First-principles data

| formula | symmetry | functional | remark | undoped Seebeck coefficient (a, 300 K) [μV/K] | undoped Seebeck coefficient (a, 600 K) [μV/K] | undoped Seebeck coefficient (a, 900 K) [μV/K] | undoped Seebeck coefficient (c, 300 K) [μV/K] | undoped Seebeck coefficient (c, 600 K) [μV/K] | undoped Seebeck coefficient (c, 900 K) [μV/K] |
|---|---|---|---|---|---|---|---|---|---|
| AgHg2AlSe4 | I-42m | r2SCAN + SOC | The undoped crystal's own electrons and holes change the coefficient by 10 μV/K or more up to 10¹⁹ per cm³ at 600 K and up to 10²⁰ at 900 K, and the second set's often at heavier doping and lower temperature too. Those values, of which some even have their sign reversed, hang on the gap, and on giving electrons and holes the same relaxation time. r2SCAN usually makes a gap too narrow. HSE06 gives these bands a gap of 0.93 eV | -565 | -265 | -176 | -538 | -255 | -170 |